{"formula": "CoIrSi2", "sg": "#4", "xc": "PBE", "cell volume [Å³]": 98.55, "number of formula units Z": 2}
{"formula": "Fe5Pt3Ni4", "sg": "#6", "xc": "PET-OMat-S (machine-learned potential)", "cell volume [Å³]": 150.7, "number of atoms in the cell": 12}
{"formula": "Sr5Bi2O2", "sg": "#123", "xc": "SevenNet-0 (machine-learned potential)", "cell volume (9 atoms) [Å³]": 267.1}
{"formula": "AuCoS2", "sg": "#166", "xc": "PBEsol+U", "cell volume (hexagonal axes) [Å³]": 195.0, "number of atoms in the cell": 12}
{"formula": "Al2In2P3As", "sg": "#156", "xc": "LDA", "cell volume [Å³]": 183.8, "number of formula units Z": 1, "volume per atom [Å³]": 22.98}
{"formula": "PrGaAl", "sg": "#187", "xc": "r2SCAN", "cell volume [Å³]": 70.83, "number of formula units Z": 1, "volume per atom [Å³]": 23.61}
{"formula": "alpha-calcium tetraborate", "xc": "vdW-DF-cx", "cell volume [Å³]": 946.6, "number of formula units Z": 8}
{"formula": "KLi4Br5", "sg": "#4", "xc": "r2SCAN+rVV10", "cell volume (20 atoms) [Å³]": 552.0}
{"formula": "SnAs2Se4", "sg": "#119", "xc": "PBEsol", "cell volume [Å³]": 334.2, "number of formula units Z": 2, "volume per atom [Å³]": 23.87}
{"formula": "Rb2Cd2OS2", "sg": "P-1", "xc": "r2SCAN", "cell volume (7 atoms) [Å³]": 177.9}
{"formula": "Ba3LaO4", "sg": "#12", "xc": "r2SCAN", "cell volume [Å³]": 319.0, "number of atoms in the cell": 16}
{"formula": "PtPdGeSi", "sg": "#26", "xc": "PBE", "cell volume (Z = 2) [Å³]": 128.2}
{"formula": "ScPbSe2", "sg": "#123", "xc": "PET-OMAD-S (machine-learned potential)", "cell volume [Å³]": 97.13, "number of atoms in the cell": 4}
{"formula": "KVH3", "sg": "#221", "xc": "PBE", "cell volume (Z = 1) [Å³]": 58.95}
{"formula": "Y4PdNi2Zn", "sg": "#166", "xc": "r2SCAN", "cell volume (hexagonal axes) [Å³]": 494.0, "number of atoms in the cell": 24, "volume per atom [Å³]": 20.58}
{"formula": "3R-MoSSe", "xc": "optB88-vdW", "cell volume (hexagonal axes, Z = 3) [Å³]": 179.4, "volume per atom [Å³]": 19.93}